In3AlSb4 in I-42m
functional: r2SCAN+rVV10 and r2SCAN
αe: 0.046
electron polaron binding energy Ep: 1.1 meV
electron-polaron mass m_pol: 0.038 m₀
Fröhlich coupling constant α for holes: 0.122
polaron binding energy Ep (holes): 2.8 meV
mean energy of the longitudinal polar phonons: 23 meV

rhombohedral KTmS2 in R-3m, #166
functional: r2SCAN
αe: 2.00
electron polaron binding energy Ep: 74 meV
electron-polaron mass m_pol: 0.84 m₀
Fröhlich coupling constant α for holes: 2.32
polaron binding energy Ep (holes): 86 meV
polaronic hole mass: 1.4 m₀

rhombohedral ScIn(BO3)2 in R-3, #148
functional: r2SCAN
αe: 2.28
electron polaron binding energy Ep: 172 meV
electron-polaron mass m_pol: 1.1 m₀
Fröhlich coupling constant α for holes: 3.73
polaron binding energy Ep (holes): 288 meV
polaronic hole mass: 4.8 m₀

orthorhombic AgInZrS4 in Imma, #74
functional: r2SCAN
αe: 1.17
electron polaron binding energy Ep: 35 meV
electron-polaron mass m_pol: 0.49 m₀
Fröhlich coupling constant α for holes: 1.50
polaron binding energy Ep (holes): 43 meV
mean energy of the longitudinal polar phonons: 29 meV

Rb2O2 in Immm
functional: r2SCAN
αe: 3.44
electron polaron binding energy Ep: 129 meV
electron-polaron mass m_pol: 1.5 m₀
Fröhlich coupling constant α for holes: 6.91
mean energy of the longitudinal polar phonons: 36 meV

orthorhombic AlPS4 in I222, #23
functional: r2SCAN+rVV10 and r2SCAN
αe: 0.915
electron polaron binding energy Ep: 54 meV
electron-polaron mass m_pol: 1.2 m₀
Fröhlich coupling constant α for holes: 1.13
polaron binding energy Ep (holes): 65 meV
polaronic hole mass: 2.2 m₀

triclinic C8H16Ba2O14 in P-1, #2
functional: r2SCAN+rVV10 and r2SCAN
αe: 11.6
Fröhlich coupling constant α for holes: 8.68
mean energy of the longitudinal polar phonons: 45 meV

CaLa2S4 in I-42d
functional: r2SCAN
αe: 1.71
electron polaron binding energy Ep: 63 meV
electron-polaron mass m_pol: 0.98 m₀
Fröhlich coupling constant α for holes: 1.96
polaron binding energy Ep (holes): 72 meV
polaronic hole mass: 1.3 m₀

tetragonal CuAlCl4 in P-42c, #112
functional: r2SCAN
αe: 1.96
electron polaron binding energy Ep: 51 meV
electron-polaron mass m_pol: 0.60 m₀
Fröhlich coupling constant α for holes: 5.96
mean energy of the longitudinal polar phonons: 26 meV

SiTe2 in I-42d
functional: r2SCAN+rVV10 and r2SCAN
αe: 0.371
electron polaron binding energy Ep: 9.3 meV
electron-polaron mass m_pol: 0.44 m₀
Fröhlich coupling constant α for holes: 0.381
polaron binding energy Ep (holes): 9.6 meV
polaronic hole mass: 0.45 m₀

monoclinic Y(SeO4)F in C2/m, #12
functional: r2SCAN
αe: 3.55
electron polaron binding energy Ep: 208 meV
electron-polaron mass m_pol: 2.2 m₀
Fröhlich coupling constant α for holes: 11.4
mean energy of the longitudinal polar phonons: 56 meV

rhombohedral MgAl2Se4 in R-3m, #166
functional: r2SCAN+rVV10 and r2SCAN
αe: 0.571
electron polaron binding energy Ep: 23 meV
electron-polaron mass m_pol: 0.23 m₀
mean energy of the longitudinal polar phonons: 40 meV

tetragonal ordered Hf0.75Zr0.25O2 in I-42m, #121
functional: r2SCAN
αe: 3.07
electron polaron binding energy Ep: 194 meV
electron-polaron mass m_pol: 2.0 m₀
mean energy of the longitudinal polar phonons: 60 meV

kalsilite (KAlSiO4) in P6_3, #173
functional: r2SCAN
αe: 3.17
electron polaron binding energy Ep: 177 meV
electron-polaron mass m_pol: 0.98 m₀
Fröhlich coupling constant α for holes: 6.73
mean energy of the longitudinal polar phonons: 53 meV

tetragonal Sc2VO4(AsO4) in I-4m2, #119
functional: r2SCAN
αe: 3.24
electron polaron binding energy Ep: 246 meV
electron-polaron mass m_pol: 3.8 m₀
Fröhlich coupling constant α for holes: 4.67
polaron binding energy Ep (holes): 363 meV
mean energy of the longitudinal polar phonons: 73 meV

orthorhombic Li6Sr3Ta2O11 in Pmma, #51
functional: r2SCAN
αe: 3.50
electron polaron binding energy Ep: 252 meV
electron-polaron mass m_pol: 2.8 m₀
Fröhlich coupling constant α for holes: 5.57
mean energy of the longitudinal polar phonons: 68 meV

orthorhombic Sc3AsO7 in C222_1, #20
functional: r2SCAN
αe: 3.14
electron polaron binding energy Ep: 251 meV
electron-polaron mass m_pol: 3.3 m₀
Fröhlich coupling constant α for holes: 2.97
polaron binding energy Ep (holes): 236 meV
polaronic hole mass: 2.8 m₀

monoclinic K2Cu2GeS4 in P2/c, #13
functional: r2SCAN
αe: 1.65
electron polaron binding energy Ep: 39 meV
electron-polaron mass m_pol: 0.58 m₀
Fröhlich coupling constant α for holes: 4.12
polaron binding energy Ep (holes): 100 meV
mean energy of the longitudinal polar phonons: 23 meV

double perovskite LiSr2ReO6 in I4/m, #87
functional: r2SCAN
αe: 3.06
electron polaron binding energy Ep: 205 meV
electron-polaron mass m_pol: 2.4 m₀
mean energy of the longitudinal polar phonons: 64 meV

Zn(NO3)2 in R-3
functional: r2SCAN
αe: 10.6
Fröhlich coupling constant α for holes: 9.54
mean energy of the longitudinal polar phonons: 40 meV

rhombohedral BiZn2SbO6 in R3, #146
functional: r2SCAN
αe: 2.00
electron polaron binding energy Ep: 99 meV
electron-polaron mass m_pol: 0.59 m₀
Fröhlich coupling constant α for holes: 3.81
polaron binding energy Ep (holes): 195 meV
polaronic hole mass: 3.8 m₀

Li4WO5 in P-1
functional: r2SCAN
αe: 5.48
electron polaron binding energy Ep: 480 meV
mean energy of the longitudinal polar phonons: 80 meV